First-principles data

C14H10Co2O10 in P-1 by r2SCAN+rVV10 → electrons per atom (filled shells, O 2p) 4.4, band centre from the valence band top (filled shells, O 2p) -5.26 eV
La3AcCu2O8 in P4mm by r2SCAN+U → electrons per atom (filled shells, La 5d) 1.2, band centre from the valence band top (filled shells, La 5d) -1.99 eV, electrons per atom (filled shells, La 4f) 0.2, band centre from the valence band top (filled shells, La 4f) -1.03 eV, electrons per atom (filled shells, Cu 3d) 9.3, band centre from the valence band top (filled shells, Cu 3d) -3.91 eV
C6H18AsO6P3S6 in P-1 by r2SCAN+rVV10 → electrons per atom (filled shells, As 4p) 2.2, band centre from the valence band top (filled shells, As 4p) -3.46 eV, electrons per atom (filled shells, P 3p) 1.4, band centre from the valence band top (filled shells, P 3p) -5.24 eV, electrons per atom (filled shells, O 2p) 4.3, band centre from the valence band top (filled shells, O 2p) -4.58 eV
WTi in Cmmm by r2SCAN → electrons per atom (filled shells, Ti 3d) 2.9, band centre from the Fermi level (filled shells, Ti 3d) -1.46 eV, electrons per atom (filled shells, W 5d) 5.1, band centre from the Fermi level (filled shells, W 5d) -2.05 eV